HoCo6Ge6 [#191]
functional: DFT (r2SCAN)
cobalt electric field gradient (V<sub>zz</sub>): -1.96 ×10²¹ V/m²
electric field gradient asymmetry η at the cobalt nucleus: 0.29
magnitude of e²qQ/h at the Co site: 19.9 MHz
highest-frequency Co NQR line: 4.23 MHz

RaAsS<sub>3</sub> [P2<sub>1</sub>/c]
functional: r2SCAN+rVV10
radium electric field gradient (V<sub>zz</sub>): -11.1 ×10²¹ V/m²
electric field gradient asymmetry η at the radium nucleus: 0.82
arsenic electric field gradient (V<sub>zz</sub>): 0.95 ×10²¹ V/m²
electric field gradient asymmetry η at the arsenic nucleus: 0.06
magnitude of e²qQ/h at the As site: 7.16 MHz
highest-frequency As NQR line: 3.58 MHz

thallium niobate [R-3]
functional: r2SCAN+rVV10
oxygen electric field gradient (V<sub>zz</sub>): 1.66 ×10²¹ V/m²
electric field gradient asymmetry η at the oxygen nucleus: 0.88
magnitude of e²qQ/h at the O site: 1.03 MHz
highest-frequency O NQR line: 0.277 MHz

Rb2CaNpO4 [P2/m]
functional: r2SCAN+U
calcium electric field gradient (V<sub>zz</sub>): 3.30 ×10²¹ V/m²
electric field gradient asymmetry η at the calcium nucleus: 0.20
magnitude of e²qQ/h at the Ca site: 3.25 MHz
highest-frequency Ca NQR line: 0.694 MHz

Bi<sub>2</sub>Pb<sub>5</sub>Po<sub>2</sub>S<sub>6</sub> [P-3m1]
functional: r2SCAN+rVV10
bismuth electric field gradient (V<sub>zz</sub>): 0.86 ×10²¹ V/m²
electric field gradient asymmetry η at the bismuth nucleus: 0.00
magnitude of e²qQ/h at the Bi site: 8.80 MHz
highest-frequency Bi NQR line: 1.47 MHz
polonium electric field gradient (V<sub>zz</sub>): 15.4 ×10²¹ V/m²
electric field gradient asymmetry η at the polonium nucleus: 0.00

Cu<sub>2</sub>LaSb<sub>2</sub>O<sub>4</sub>S<sub>2</sub> [I4/mmm]
functional: r2SCAN+rVV10
lanthanum electric field gradient (V<sub>zz</sub>): -20.7 ×10²¹ V/m²
electric field gradient asymmetry η at the lanthanum nucleus: 0.00
magnitude of e²qQ/h at the La site: 103 MHz
highest-frequency La NQR line: 22.1 MHz
copper electric field gradient (V<sub>zz</sub>): 3.30 ×10²¹ V/m²
electric field gradient asymmetry η at the copper nucleus: 0.00

NbInS<sub>2</sub> [P6<sub>3</sub>/mmc]
functional: DFT (r2SCAN)
indium electric field gradient (V<sub>zz</sub>): 8.23 ×10²¹ V/m²
electric field gradient asymmetry η at the indium nucleus: 0.00
magnitude of e²qQ/h at the In site: 154 MHz
highest-frequency In NQR line: 25.6 MHz
niobium electric field gradient (V<sub>zz</sub>): -3.51 ×10²¹ V/m²
electric field gradient asymmetry η at the niobium nucleus: 0.00

Fe<sub>3</sub>S [I-4]
functional: DFT (r2SCAN)
sulfur electric field gradient (V<sub>zz</sub>): 1.75 ×10²¹ V/m²
electric field gradient asymmetry η at the sulfur nucleus: 0.75
magnitude of e²qQ/h at the S site: 2.94 MHz
highest-frequency S NQR line: 1.60 MHz

ScTe<sub>3</sub> [Cmcm]
functional: r2SCAN+rVV10
scandium electric field gradient (V<sub>zz</sub>): -1.44 ×10²¹ V/m²
electric field gradient asymmetry η at the scandium nucleus: 0.08
magnitude of e²qQ/h at the Sc site: 7.66 MHz
highest-frequency Sc NQR line: 1.64 MHz

RuHBrCl<sub>6</sub> [C2]
functional: r2SCAN+rVV10
ruthenium electric field gradient (V<sub>zz</sub>): 14.3 ×10²¹ V/m²
electric field gradient asymmetry η at the ruthenium nucleus: 0.92
magnitude of e²qQ/h at the Ru site: 159 MHz
highest-frequency Ru NQR line: 42.7 MHz
hydrogen electric field gradient (V<sub>zz</sub>): 0.61 ×10²¹ V/m²
electric field gradient asymmetry η at the hydrogen nucleus: 0.30

Ni<sub>5</sub>Co [P-6m2]
functional: DFT (r2SCAN)
cobalt electric field gradient (V<sub>zz</sub>): 2.73 ×10²¹ V/m²
electric field gradient asymmetry η at the cobalt nucleus: 0.00
magnitude of e²qQ/h at the Co site: 27.7 MHz
highest-frequency Co NQR line: 5.94 MHz

indium selenoiodide [P3m1]
functional: r2SCAN+rVV10
indium electric field gradient (V<sub>zz</sub>): 7.23 ×10²¹ V/m²
electric field gradient asymmetry η at the indium nucleus: 0.00
magnitude of e²qQ/h at the In site: 135 MHz
highest-frequency In NQR line: 22.5 MHz
selenium electric field gradient (V<sub>zz</sub>): -10.8 ×10²¹ V/m²
electric field gradient asymmetry η at the selenium nucleus: 0.00